I4/mmm Sr4As2O(001) on P-4m2 InGaP2(001) [zincblende (100)] by r2SCAN+rVV10 with HSE06 band edges => valence offset (film less substrate) -0.23 eV, conduction offset (film less substrate) -0.26 eV
thortveitite-type yttrium disilicate, Cu on the Si site (CuSi), 1 in 6 by hybrid DFT (HSE06) => lattice constant a 6.904 Å, lattice constant b 9.025 Å, lattice constant c 4.770 Å, mean distance from the doped site to its 4 nearest neighbours 1.781 Å, change in volume per atom 1.536 %
Ta3MoAsP3 [Amm2] by HISS => density of states within about 0.4 eV of the Fermi level 0.261 states/eV per atom
Sb2SiS5 [P-1, no. 2] by r2SCAN+rVV10 => formation energy -0.42 eV/atom
TiBa2OF6 [Cc, no. 9], F vacancy defect (VF), site 4a at 0.32 0.46 0.05, in the growth that favours it most by r2SCAN with HSE06 band edges (remark: further charges may be stable; Its formation energy is below zero at every Fermi level, so either the crystal takes up this defect in bulk, or a competing phase that would limit it isn't listed) => formation energy with Fermi level at valence band top (charge +1) -4.38 eV, formation energy with Fermi level at valence band top (charge 0) -0.18 eV
CrInO2 [R-3m, no. 166], +1% biaxial strain in the (11-20) plane by DFT (PBEsol) => lowest optical phonon at the zone centre (negative if imaginary) 60.03 cm⁻¹
PaCsAt6 [R-3m, no. 166] by r2SCAN+rVV10 => nearest neighbours (Pa–At) 3.03 Å, nearest neighbours (Cs–At) 4.21 Å
K2GeMoN4 [I-4, no. 82] by hybrid DFT (HSE06) => lowest optical phonon at the zone centre (negative if imaginary) 79.10 cm⁻¹
Rh3AlLi4O8 [R-3m, no. 166] by DFT (r2SCAN) => mean Bader charge (Li) 0.91 e, mean Bader charge (Al) 2.57 e, mean Bader charge (Rh) 1.28 e, mean Bader charge (O) -1.26 e
SrCs2P2O7 [C2/c, no. 15] by DFT (r2SCAN) => energy above hull 0.0 meV/atom, cohesive energy 5.21 eV/atom, density 4.20 g/cm³
Sc4Cu2AuGa [R-3m] by DFT (r2SCAN) => shear modulus 43.5 GPa, Young's modulus 114 GPa, Poisson ratio 0.31, density 6.60 g/cm³, hydrostatic bulk modulus 99.0 GPa, universal anisotropy index 1.1
CdP4 (cadmium tetraphosphide) [P21/c, no. 14] by DFT (r2SCAN) => formation energy -0.14 eV/atom
ordered Sc0.25Ga0.75N [Cm, no. 8], electron transport by HSE06 + SOC => Seebeck coefficient at 900 K (doping 1e+18 per cm³) -450 μV/K, Seebeck coefficient at 900 K (doping 1e+19 per cm³) -256 μV/K, Seebeck coefficient at 900 K (doping 1e+20 per cm³) -97 μV/K
Ni4Hf2ScGe4 [Immm, no. 71] by DFT (r2SCAN) => elastic constant (C11) 289 GPa, elastic constant (C12) 108 GPa, elastic constant (C13) 96.6 GPa, elastic constant (C22) 258 GPa, elastic constant (C23) 89.5 GPa, elastic constant (C33) 313 GPa
WMoZrO8 [Cc, no. 9] by hybrid DFT (HSE06) => onset of strong absorption (10 per μm) 4.839 eV, reflectance at 589 nm 14.12 %, refractive index at 589 nm 2.204, extinction coefficient at 589 nm 0.000, refractive index at 193 nm 2.583, extinction coefficient at 193 nm 1.184
MgTiAu4 [Cmmm] by DFT (r2SCAN) => theoretical band gap with spin-orbit coupling 0.00 eV
Li6CoCl8 [Fm-3m] by r2SCAN+U => energy above hull 0.0 meV/atom, density 2.38 g/cm³
Zr4CoPd [P4/mcc], (101) surface, 8.2 Å film by DFT (r2SCAN) => density of states within about 0.2 eV of the Fermi level 1.038 states/eV per atom
B2 iron monosilicide, Re on the Fe site (ReFe), 1 in 16 by optB88-vdW => density of states within about 0.4 eV of the Fermi level 0.273 states/eV per atom
InCuMg [P-62m, no. 189] by DFT (r2SCAN) => quadrupole coupling size (In) 168 MHz, highest NQR line (In) 27.9 MHz
InY5Te4 [I4/m, no. 87] by r2SCAN+rVV10 => bulk modulus 63 GPa
cubic BAs [F-43m], +3% uniaxial strain along [001] by PET-MAD-S 1.6 (machine-learned potential) => lowest optical phonon at the zone centre (negative if imaginary) 661.0 cm⁻¹
GaLi3Te4 [I-42m, no. 121] by DFT (PBEsol) (remark: doubtful: two programs disagree under PBEsol) => volume 27.9 Å³/atom
TmSeO3Cl [Pnma, no. 62], at 600 K by DFT (r2SCAN) => median speed (heat carriers along the worst direction) 1.4 km/s, median lifetime (heat carriers along the worst direction) 3.3 ps
Sr2CaPd [Cmcm] by DFT (r2SCAN) => interband ε2 (0.5 eV) 82, interband ε2 (0.75 eV) 49, interband ε2 (1 eV) 29, interband ε2 (1.25 eV) 17, interband ε2 (1.5 eV) 13, interband ε2 (2 eV) 6.3
Al7Cu16Zr6 [Fm-3m, no. 225] by DFT (r2SCAN) => elastic constant (C11) 244 GPa, elastic constant (C12) 91.7 GPa, elastic constant (C44) 91.1 GPa
V2Ca4O9 [P-3c1, no. 165], electron transport by HSE06 + SOC (remark: The electrons are so heavy that they may hop rather than move in bands, which the calculation assumes) => Seebeck coefficient at 900 K (doping 1e+18 per cm³) -861 μV/K, Seebeck coefficient at 900 K (doping 1e+19 per cm³) -662 μV/K, Seebeck coefficient at 900 K (doping 1e+20 per cm³) -464 μV/K, Seebeck coefficient at 900 K (doping 1e+21 per cm³) -265 μV/K
L10 NbIr(100)/cubic MgPd(110) stack by r2SCAN+rVV10 => work of separation 3.41 J/m², shortest distance across 2.62 Å, contact potential 0.469 eV
Ga5Pu [I4/mmm, no. 139] by DFT (r2SCAN) => largest atomic moment 5.29 μB, magnetisation 0.00 T, size of the spin polarisation at Fermi level 0.00 %, lead of parallel spins over the best other order -79.1 meV per magnetic atom
Sn2Al3IrScY2 [Amm2, no. 38] by DFT (PBEsol) => density of states within about 0.2 eV of the Fermi level 0.269 states/eV per atom, shear modulus (Hill average) 62.95 GPa, Young's modulus (Hill average) 153.8 GPa, Poisson's ratio (Hill average) 0.222, longitudinal speed of sound in a polycrystal 5.172 km/s, transverse speed of sound in a polycrystal 3.091 km/s
V3Pd2 [I4/mmm], on the lattice of V3Au2 by DFT (r2SCAN) => lowest optical phonon at the zone centre (negative if imaginary) 80.01 cm⁻¹
ZrSe3 (zirconium triselenide) [P21/m, no. 11], Sb on the Se site (SbSe), site 2e at 0.61 0.25 0.83 by r2SCAN+rVV10 with HSE06 band edges => transition level above valence band (0/-1) 0.72 eV, transition level below conduction band (0/-1) 0.32 eV